Calculated properties

Crystal  Space group  Theory  Result
HgZnS2  P3m1  Stillinger-Weber (force field)  unit cell volume 89.25 Å³; number of formula units Z 1
Li₂InScSe₃S  P1  PET-MAD-S 1.6 (machine-learned potential)  unit cell volume 203.9 Å³; number of formula units Z 1
orthorhombic SrZrO₃  Pnma  PBEsol  unit cell volume (Z = 4) 273.2 Å³
Cd₄Se₃Te  Pmm2  PET-OMat-S (machine-learned potential)  unit cell volume (8 atoms) 251.4 Å³
ZnCd₄S₃Se₂  R3m  PBEsol  unit cell volume (hexagonal axes) 749.5 Å³; number of formula units Z 3
Cu₈SnSi  P4/m  r2SCAN  unit cell volume 125.2 Å³; number of formula units Z 1
Mn₆Fe₃Ga  I4₁md  r2SCAN  unit cell volume 537.6 Å³; number of formula units Z 4
Au₂CuIn  P6̄m2  r2SCAN+D3(BJ)  unit cell volume 68.56 Å³; number of atoms in the cell 4